r2SCAN gives TiAg4Zn5 (P4/mmm) a wavelength of the dip in reflectivity of 400 nm and a reflectance R(λ_dip) of 54 %.
r2SCAN predicts that Y6GeSi2S3 (C2/m) has a shear modulus of 47.0 GPa, a modulus of elasticity of 116 GPa, a Poisson ratio of 0.24, a density of 4.47 g/cm^3, an incompressibility K of 74.7 GPa and a universal elastic anisotropy (AU) of 0.67.
r2SCAN predicts that SrZnAl (Pnma) has a resistivity × MFP, worst axis of 29.6 ×10⁻¹⁶ Ω m².
r²SCAN+rVV10 gives the (001) surface of Ag2Ga2Te3Se (C2) (ending in Te over Ga, from the bulk band edges) a surface electron affinity (EA) of 4.52 eV.
r²SCAN+U gives Cr5O2(PO4)2 (P-1) a largest magnetic moment from the spin density integrated over an atomic sphere of 3.05 μ_B.
r2SCAN gives the (10-11) face of ScFe3B2 (P6/mmm) a surface energy γ of 2.52 J/m^2.
r2SCAN gives Au6Ge2Bi (C2/m) a principal EFG component Vzz at the Ge site of 1.74 ×10²¹ V/m², a ηQ(Ge) of 0.51, an absolute value of the nuclear quadrupole coupling constant of germanium of 8.23 MHz, a highest nuclear quadrupole resonance frequency of germanium of 1.34 MHz and a principal EFG component Vzz at the Bi site of 15.0 ×10²¹ V/m².
r2SCAN predicts that NaNbF5 (C2/c) has a spin splitting between the valence band edges of 4.87 eV and an onset of opposite-spin states above the bottom of the conduction band of 0.48 eV.
PBEsol gives CoAu7Si2 (I4/mmm) (at the lattice parameters of CoPt7Si2) a highest spin magnetic moment among all atomic sites of 1.589 μ_B.
r2SCAN predicts that Co2Ni (Cmcm) has an average Bader volume per Co atom of 10.5 Å³ and an average Bader volume per Ni atom of 10.8 Å³.
r2SCAN predicts that the neutral Ti vacancy in MoSi2-type Ti2Pd (I4/mmm) (Ti-rich chemical potentials) (remark: ends as Pd on Ti's site beside a vacancy of Pd) has a formation energy without structural relaxation of 2.91 eV.
r2SCAN gives LaRhTl (P-62m) a small-sphere absorption in water over the 400–700 nm range of 16 μm²/μm³ and a small-sphere absorption in water over the 700–1350 nm range of 6.5 μm²/μm³.
r2SCAN predicts that Sr7CaPd2O12 (R32) (remark: signs depend on the cell's orientation) has a piezoelectric constant e11 of 0.02 C/m2 and a piezoelectric constant e14 of 0.01 C/m2.
HSE06 gives Sr4NiRu3O12 (Im-3m) a magnitude of the largest Ni magnetic moment within atomic spheres of 1.75 μ_B, a magnitude of the largest Ru magnetic moment within atomic spheres of 1.51 μ_B and a magnitude of the largest O magnetic moment within atomic spheres of 0.24 μ_B.
r²SCAN+U predicts that Lu2Co(SO4)2(TeO3)2 (P-1) has a spin splitting between the valence band edges of 0.13 eV and an onset of opposite-spin states above the bottom of the conduction band of 0.33 eV.
HSE06 gives CdBe3Se4 (R3m) a calculated E_gap of 2.48 eV.
G0W0+BSE gives MgC2 (P42/mnm) (+0.75% biaxial strain in the (110) plane) a lowest direct exciton binding energy of 0.507 eV and a refractive index at 589 nm including excitonic effects of 2.012.
r2SCAN predicts that LaNi2Zn9 (I4_1/amd) has a C11 of 160 GPa, a C12 of 95.2 GPa, a C13 of 58.4 GPa, a C33 of 187 GPa, a C44 of 43.3 GPa and a C66 of 45.7 GPa.
r²SCAN+rVV10 predicts that cubic YSe (100) deposited on tetragonal NdSF (001) has a shortest nearest-neighbor distance across the interface of 2.76 Å and an interface dipole of -1.47 eV.
r2SCAN gives MgCdSi2As4 (I-4) (calculated at 600 K) an a-axis lattice thermal conductivity of 4.7 W m⁻¹ K⁻¹, a κL along b of 4.7 W m⁻¹ K⁻¹ and a LTC along the c-axis of 4.3 W m⁻¹ K⁻¹.
MS1 predicts that PtNb2Te6 (C2/m) (remark: doubtful: it includes the strain energy of another functional's geometry) has a formation energy of -0.45 eV per atom.
r2SCAN gives SrCuSi (P-6m2) a fraction of incident sunlight absorbed by an opaque specimen of 40 %, an energy width ΔE of the hyperbolic window of 0.63 eV and an average imaginary part of the interband relative permittivity (800–2500 nm) of 15.
r2SCAN predicts that Sr5InGa2 (I4/mcm) has a C11 of 36.3 GPa, a C12 of 23.9 GPa, a C13 of 17.4 GPa, a C33 of 40.1 GPa, a C44 of 18.9 GPa and a C66 of 22.5 GPa.
r²SCAN+rVV10 with HSE06 band edges predicts that rhombohedral Ba3P2O8 (0001) on top of orthorhombic LaFeO3 (110) has a band offset VBM(Ba3P2O8) − VBM(LaFeO3) of -0.71 eV and a band offset CBM(Ba3P2O8) − CBM(LaFeO3) of 2.69 eV.
r2SCAN gives Ba2Pd3CuGe4 (P-4m2) a formation energy of -0.57 eV per atom.
HSE06 gives Tl3PrTm2Se6 (C2/m) (remark: 4f levels left out) a calculated E_gap of 1.71 eV.
r2SCAN gives Fe3Ni3Rh2 (Pmmm) a magnetic moment of 1.63 μB per atom.
HSE12s predicts that YMnAl2 (Cmcm) has a V/N of 20.5 Å³ per atom.
r2SCAN predicts that YMgAu6 (C2/m) has an ε2^inter(3 eV) of 7.2 and an ε2^inter(5 eV) of 5.9.
DD-RSH-CAM gives a Te-on-Zn antisite defect in ordered Cd0.75Zn0.25Te (P-43m) a no-phonon line energy for electron trapping by the defect in charge state +1 of 1.53 eV, a relaxation energy E_rel (electron capture, initial charge +1) of 0.49 eV, a mean phonon energy ħω for electron capture at q = +1 of 15 meV, a classical energy barrier to non-radiative electron capture by the defect in charge state +1 of 0.56 eV, a PL band maximum ħω_max for radiative capture of a CBM electron in charge state +1 of 1.05 eV and a full width at half maximum of the emission band at 300 K for electron capture at charge +1 of 0.38 eV.
r²SCAN+rVV10 gives cubic Cs (110) deposited on cubic Mo3Ge (110) a work of separation per unit area of 0.999 J/m^2, a shortest nearest-neighbor distance across the interface of 3.57 Å and a contact potential difference V_CPD of -2.45 eV.
r²SCAN+U predicts that BaCoNpO5 (C2/c) has a density-of-states mass of conduction electrons of 1.8 m0, an effective density of states at the conduction band edge at 300 K of 6.1e+19 cm^-3, a separation between the lowest conduction band and the next one of the same spin of 0.11 eV, an energy separation to the opposite-spin conduction band minimum of 0.31 eV, an effective hole mass of 2.4 m0 and a hole density-of-states effective mass of 1.4 m0.